Computed values

Formula, Space group, Functional, Field gradient Vzz (Rb) [×10²¹ V/m²], Field gradient's asymmetry (Rb), Quadrupole coupling size (Rb) [MHz], Highest NQR line (Rb) [MHz], Field gradient Vzz (Tl) [×10²¹ V/m²], Field gradient's asymmetry (Tl)
intermetallic RbAu₂Tl₂, "C2/m, #12", r2SCAN meta-GGA, -4.71, 0.48, 15.2, 7.89, -9.54, 0.23